Task: estimate the HSE06 (on a learned potential's structures, which DFT didn't relax again where its forces were small, with any size correction from that potential's own relaxations, and in HSE06's lattice) result for CaUO₄ (space group R3̄m) (ion: O, by: vacancy, directions: 3).
Answer: O vacancy migration barrier for 3D diffusion (HSE06) 4.09 eV

Q: What does r2SCAN give for HfTa₂N₄ (space group C2/m)?
A: The magnetic moment per atom is 0.00 μ_B/atom.

Task: estimate the HSE06 result for Ge₃N₄ (space group P3̄m1).
Answer: calculated direct gap E_g^dir 3.69 eV

Q: What does r2SCAN give for M-YTaO4 (space group C2/c)?
A: The V_zz at the Y nucleus is -3.44 ×10²¹ V/m², the electric field gradient asymmetry η at the yttrium nucleus is 0.95, the V_zz at the Ta nucleus is -26.0 ×10²¹ V/m², the electric field gradient asymmetry η at the tantalum nucleus is 0.21, the absolute value of eQV_zz/h at the tantalum nucleus is 1990 MHz and the Ta NQR frequency ν_NQR (highest line) is 424 MHz.